First-principles data

fluorite-type LaH2 (space group Fm-3m) / r²SCAN+rVV10 / unit cell volume: 180.0 Å³ / number of formula units Z: 4 / volume per atom: 15.00 Å³
As1 Cu2 F1 (space group #2) / r²SCAN+rVV10 / unit cell volume (48 atoms): 691.2 Å³